First-principles data

When orthorhombic (O2)Zn2F5 (Cmmm, #65) is calculated with r2SCAN, the mean Bader basin volume (Zn) is 8.3 Å³, the mean Bader basin volume (O) is 10.4 Å³ and the mean Bader basin volume (F) is 13.1 Å³.

We ran r²SCAN+rVV10 on monoclinic C18H14N2 (Pc, #7) and found that its mean Bader basin volume (C) is 10.7 Å³, its mean Bader basin volume (H) is 6.5 Å³ and its mean Bader basin volume (N) is 14.8 Å³.

When monoclinic KLiSnSe2 (C2/m, #12) is calculated with r²SCAN+rVV10, the mean Bader basin volume (K) is 23.4 Å³, the mean Bader basin volume (Li) is 3.5 Å³, the mean Bader basin volume (Sn) is 31.7 Å³ and the mean Bader basin volume (Se) is 41.4 Å³.

When rhombohedral Cs2ZnV3F12 (R-3m, #166) is calculated with r²SCAN+U, the mean Bader basin volume (Cs) is 38.3 Å³, the mean Bader basin volume (Zn) is 8.5 Å³, the mean Bader basin volume (V) is 8.4 Å³ and the mean Bader basin volume (F) is 14.7 Å³.

We ran r2SCAN on Ti11Rh9Pt4 (Cmmm) and found that its mean Bader basin volume (Ti) is 9.5 Å³, its mean Bader basin volume (Rh) is 19.3 Å³ and its mean Bader basin volume (Pt) is 20.1 Å³.

When monoclinic Pd8Bi2Te (C2/m, #12) is calculated with r2SCAN, the mean Bader basin volume (Pd) is 17.0 Å³, the mean Bader basin volume (Bi) is 20.2 Å³ and the mean Bader basin volume (Te) is 18.7 Å³.

We ran r2SCAN on orthorhombic Sc6Ir5Au (Cmmm, #65) and found that its mean Bader basin volume (Sc) is 9.7 Å³, its mean Bader basin volume (Ir) is 24.5 Å³ and its mean Bader basin volume (Au) is 23.5 Å³.

When paranatrolite (Na2Al2Si3O10·3H2O) is calculated with r2SCAN, the mean Bader basin volume (Na) is 9.4 Å³, the mean Bader basin volume (Al) is 3.5 Å³, the mean Bader basin volume (H) is 2.0 Å³, the mean Bader basin volume (Si) is 2.7 Å³ and the mean Bader basin volume (O) is 18.1 Å³.